{"compound": "GeSi", "space_group": "P21", "method": "r2SCAN meta-GGA", "electron effective mass for density of states calculations [m_e]": 0.49, "CB effective density of states at room temperature [cm^-3]": 8.7e+18, "splitting between the lowest and second-lowest conduction bands [eV]": 0.00, "hole effective mass mp* [m_e]": 0.28, "mdh* [m_e]": 0.70, "effective density of states at the valence band edge at room temperature [cm^-3]": 1.5e+19}
{"compound": "CsLiBr2", "space_group": "P4/nmm, #129", "method": "r2SCAN+rVV10", "shear modulus G [GPa]": 7.5, "tensile modulus [GPa]": 19.9, "Poisson's coefficient ν": 0.32, "D_calc [g cm⁻³]": 3.85, "bulk modulus −V(∂P/∂V) [GPa]": 18.0, "universal anisotropic index": 5.2}
{"compound": "RbCuO2", "space_group": "Cmcm", "method": "r2SCAN meta-GGA", "bulk elastic modulus [GPa]": 38}
{"compound": "AgTaO3/BaTiO3 on AgTaO3(001)", "method": "a dielectric-dependent hybrid + spin-orbit coupling", "remark": "this method failed a lab check: barrier for electrons", "band offset CBM(BaTiO3) − CBM(AgTaO3) [eV]": -0.380}
{"compound": "InMo3Te3", "space_group": "P6_3/m, #176", "experimental value": "band gap 0 eV (a metal, no gap)", "method": "HSE06 hybrid DFT", "calculated Eg [eV]": 0.00}
{"compound": "W8Hg", "space_group": "I4/mmm, #139", "system": "at the lattice parameters of Ta8Hg", "method": "HSE06 hybrid DFT", "density of states within about 0.2 eV of the Fermi energy [states/eV per atom]": 0.638}
{"compound": "BaNiSi", "space_group": "P2_13, #198", "method": "r2SCAN meta-GGA", "D_calc [g cm⁻³]": 5.50, "E_hull (compound itself excluded from the hull) [meV/atom]": 25, "cohesive energy per atom [eV atom⁻¹]": 4.30, "DOS at the Fermi level [per eV per atom]": 0.23}
{"compound": "NaTlCa2Br6", "space_group": "R3, #146", "method": "HSE06 hybrid DFT", "calculated Eg [eV]": 4.80}
{"compound": "SnHf2SiO8", "space_group": "Cmmm, #65", "method": "AM05", "harmonic average of the effective mass of holes over crystal directions [m_e]": 1.830}
{"compound": "α-SnS", "method": "r2SCAN meta-GGA", "hole Fröhlich polaron binding energy [meV]": 21, "electron Fröhlich polaron binding energy [meV]": 15}
{"compound": "Y6In2O", "space_group": "Fm-3m, #225", "system": "(110) facet, terminated by a half layer of Y over Y2In2O", "method": "r2SCAN meta-GGA", "direction-averaged surface stress (tensile positive) [N/m]": 1.3}
{"compound": "Sr4BiSbO", "space_group": "I4mm, #107", "method": "r2SCAN+rVV10", "energy above the ground-state hull [meV/atom]": 0.0, "cohesive energy per atom [eV atom⁻¹]": 4.07, "D_calc [g cm⁻³]": 5.36, "SOC-corrected formation energy [eV atom⁻¹]": -1.783}
{"compound": "Ni2RhP", "space_group": "Cmcm, #63", "method": "r2SCAN meta-GGA", "interband part of Im ε(ω) at a photon energy of 3 eV": 12, "interband part of Im ε(ω) at a photon energy of 5 eV": 6.5}
{"compound": "RbKZn2P2", "space_group": "P-3m1, #164", "method": "HSE06 hybrid DFT", "calculated Eg [eV]": 1.61}
{"compound": "CdMgSSe", "space_group": "R3m, #160", "method": "MACE-MPA-0 (machine-learned potential)", "remark": "without LO-TO splitting", "highest Γ-point phonon frequency [cm-1]": 349}
{"compound": "LaPd6P4", "space_group": "P-6m2", "method": "r2SCAN meta-GGA", "real part of the dielectric function at 633 nm": -1.6, "imaginary dielectric function ε2(633 nm)": 11}
{"compound": "SrZnBiF", "space_group": "P4/nmm", "method": "r2SCAN meta-GGA", "energy above the ground-state hull [meV/atom]": 14, "cohesive energy per atom [eV atom⁻¹]": 3.47, "D_calc [g cm⁻³]": 6.94, "SOC-corrected formation energy [eV atom⁻¹]": -1.842}
{"compound": "BaRu2Ge2", "space_group": "Fddd, #70", "system": "holes", "method": "r2SCAN + spin-orbit coupling", "remark": "The undoped crystal's own electrons and holes change the coefficient by 10 μV/K or more up to 10²¹ per cm³ at 300 K, up to 10²¹ at 600 K and up to 10²¹ at 900 K, and the second set's often at heavier doping and lower temperature too. Those values hang on the overlap, and on giving electrons and holes the same relaxation time. HSE06 gives these bands no gap", "S at carrier concentration 1e+18 cm⁻³ and T = 600 K [uV/K]": 30, "S at carrier concentration 1e+19 cm⁻³ and T = 600 K [uV/K]": 31, "S at carrier concentration 1e+20 cm⁻³ and T = 600 K [uV/K]": 33, "S at carrier concentration 1e+21 cm⁻³ and T = 600 K [uV/K]": 40}
{"compound": "InBF4", "space_group": "Pnma, #62", "system": "electrons", "method": "r2SCAN + spin-orbit coupling", "maximum PF/τ at room temperature [×10¹⁰ W/(m K² s)]": 7.6, "maximum PF/τ at 600 K [×10¹⁰ W/(m K² s)]": 23, "maximum PF/τ at 900 K [×10¹⁰ W/(m K² s)]": 38}
{"compound": "CdGa4As4Se", "space_group": "R3m, #160", "system": "holes", "method": "HSE06 + spin-orbit coupling", "S at carrier concentration 1e+18 cm⁻³ and T = 300 K [uV/K]": 373, "S at carrier concentration 1e+19 cm⁻³ and T = 300 K [uV/K]": 196, "S at carrier concentration 1e+20 cm⁻³ and T = 300 K [uV/K]": 84, "S at carrier concentration 1e+21 cm⁻³ and T = 300 K [uV/K]": 38}
{"compound": "Mg6In5Sn", "space_group": "Cmmm", "method": "r2SCAN meta-GGA", "interband part of Im ε(ω) at a photon energy of 3 eV": 8.7, "interband part of Im ε(ω) at a photon energy of 5 eV": 1.4}
{"compound": "Sr3TiO5", "space_group": "I4/mcm", "method": "HSE06 hybrid DFT", "ion-clamped dielectric constant": 3.51, "RI": 1.87, "n_max − n_min": 0.039, "normal-incidence reflectance below the band gap": 0.093, "electronic part of the polarisability (αel) [Å³ per formula unit]": 14.8}
{"compound": "ZrTaCr2O8", "space_group": "Cmmm, #65", "system": "neutral oxygen vacancy (VO) (next to 2 Cr and 1 Zr), periodic cell with 24 atoms", "method": "MGGAC", "density of states within about 0.4 eV of the Fermi energy [states/eV per atom]": 0.002, "total spin magnetic moment of the cell [μ_B]": 12, "largest atomic spin magnetic moment [μ_B]": 2.850}
{"compound": "ZrNbW2Ge2", "space_group": "P4mm, #99", "method": "r2SCAN meta-GGA", "c-axis resistivity–mean free path product [10⁻¹⁶ Ω m²]": 20.73}
{"compound": "Ca2VO4Cl", "space_group": "Pbcm, #57", "system": "vanadium vacancy (Vac_V)", "method": "DD-RSH-CAM", "remark": "further charges may be stable", "(2+/+) level relative to the valence band maximum [eV]": 1.71, "(2+/+) level's depth below the conduction band minimum [eV]": 5.09, "(+/0) level relative to the valence band maximum [eV]": 3.09, "(+/0) level's depth below the conduction band minimum [eV]": 3.71, "(0/-) level relative to the valence band maximum [eV]": 4.25, "(0/-) level's depth below the conduction band minimum [eV]": 2.55}
{"compound": "TaNbO4", "space_group": "C2/m, #12", "method": "r2SCAN meta-GGA", "E_form [eV atom⁻¹]": -2.82}
{"compound": "BaErAgSe3", "space_group": "Cmcm, #63", "method": "HSE06 hybrid DFT", "remark": "4f levels left out", "calculated Eg [eV]": 2.03}
{"compound": "Ni4Rh3", "space_group": "C2/m, #12", "method": "r2SCAN meta-GGA", "log-log slope of magnetic moment versus volume": 1.14, "bulk modulus −V(∂P/∂V) [GPa]": 227}
{"compound": "Sc2CuSi2", "space_group": "P4/mbm, #127", "system": "(301) facet", "method": "r2SCAN meta-GGA", "γ_surf [J m⁻²]": 1.53}
{"compound": "Li8N2Te", "space_group": "I4_1md, #109", "system": "electrons", "method": "HSE06 + spin-orbit coupling", "S at carrier concentration 1e+18 cm⁻³ and T = 600 K [uV/K]": -674, "S at carrier concentration 1e+19 cm⁻³ and T = 600 K [uV/K]": -476, "S at carrier concentration 1e+20 cm⁻³ and T = 600 K [uV/K]": -280, "S at carrier concentration 1e+21 cm⁻³ and T = 600 K [uV/K]": -104}
{"compound": "LiMgScF6", "space_group": "P4_2nm, #102", "method": "r2SCAN meta-GGA", "occupation n_3d per Sc atom": 1.0, "centroid of the occupied Sc 3d PDOS (E_VBM = 0) [eV]": -2.17, "occupation n_2p per F atom": 5.7, "centroid of the occupied F 2p PDOS (E_VBM = 0) [eV]": -1.45}
{"compound": "B7N3P3As", "space_group": "Imm2", "system": "at 8 GPa", "method": "TASK", "calculated Eg [eV]": 0.46}